- magnesium thioaluminate (MgAl$_{2}$S$_{4}$) (Pmmn), spin polarization neglected: r2SCAN+rVV10 ρ 2.65 g/cm³, cohesion energy 4.46 eV per atom
- Al4NAs3 (Amm2): r2SCAN meta-GGA ρ 3.753 g/cm³, average distance from each atom to its closest neighbor 2.189 Å, unit-cell edge length a 3.784 Å, b 7.602 Å, unit-cell parameter c 10.66 Å, average distance from the Al site to its first coordination shell 2.216 Å
- DySH (P$\bar{6}$m2): GGA-PBEsol ρ 7.525 g/cm³, average distance from each atom to its closest neighbor 2.356 Å, unit-cell edge length a 3.690 Å, unit-cell parameter c 3.660 Å, average of the 3 shortest interatomic distances from the Dy site 2.130 Å
- glassy Zr$_{24}$Ti$_{4.7}$Al$_{3}$Hf$_{2}$O$_{66.2}$: r2SCAN+rVV10 (remark: a learned potential made the glass) mass density 5.48 g/cm³
- glassy La$_{21.4}$Zr$_{15.5}$O$_{63.1}$: r2SCAN+rVV10 (remark: a learned potential made the glass) mass density 5.915 g/cm³, Young's modulus of elasticity 97.858 GPa, mean number of nearest neighbours around a cation 6.502, average bond distance 2.332 Å, formation energy per atom -3.717 eV per atom
- Fe$_{5}$SiB$_{2}$ (I4/mcm): r2SCAN meta-GGA ρ 6.92 g/cm³, E$_{hull}$ (compound itself excluded from the hull) -3 meV/atom, cohesion energy 5.31 eV per atom, D(E$_{F}$) 0.52 per eV per atom
- ZnCoFe$_{2}$V$_{2}$O$_{10}$ (Pmn2$_{1}$): r2SCAN meta-GGA ρ 4.09 g/cm³, E$_{hull}$ (compound itself excluded from the hull) 34 meV/atom, cohesion energy 5.31 eV per atom
- Y$_{2}$Ta$_{3}$Ge$_{4}$ (P2$_{1}$/c): r2SCAN meta-GGA ρ 10.03 g/cm³, E$_{hull}$ (compound itself excluded from the hull) -44 meV/atom, cohesion energy 6.00 eV per atom, D(E$_{F}$) 0.43 per eV per atom